## Ca3V2O8 (C2/m)
HSE06 results
cell volume (26 atoms): 340.6 Å³
volume per atom: 13.10 Å³

## CaInIO6 (P-31c)
r²SCAN results
volume of the conventional unit cell (Z = 2): 243.0 Å³
volume per atom: 13.50 Å³

## triclinic GaI2InSe2 (P1)
r2SCAN+D3(BJ) results
volume of the unit cell: 201.0 Å³
number of formula units Z: 1

## Sr3Ca5As4 (C2)
r²SCAN results
unit cell volume: 707.4 Å³
number of atoms in the cell: 24

## α-Si3N4 (P31c)
PET-OMat-S (machine-learned potential) results
volume of the conventional unit cell: 298.7 Å³
number of atoms in the cell: 28

## hexagonal BiHf (P6_3/mmc)
LAK results
unit-cell volume: 218.1 Å³
number of formula units Z: 4

## BaGe(BO3)2 (R-3)
r²SCAN results
unit cell volume (hexagonal axes, 30 atoms): 352.2 Å³

## Mn5Si3-type Nb5Si3
mBEEF results
cell volume: 254.7 Å³
number of atoms in the cell: 16
volume per atom: 15.92 Å³

## cubic Laves phase LaPt2
revPBE results
unit-cell volume: 493.7 Å³
number of formula units Z: 8

## ZrVMo2Si4 (Pmm2)
PBEsol results
cell volume V: 119.8 Å³
number of formula units Z: 1

## rhombohedral AlGaO3 (R32)
r²SCAN results
volume of the unit cell (hexagonal axes): 272.1 Å³
number of formula units Z: 6

## orthorhombic PdTi5 (Cmmm)
MACE-MPA-0 (machine-learned potential) results
unit cell volume: 198.1 Å³
number of atoms in the cell: 12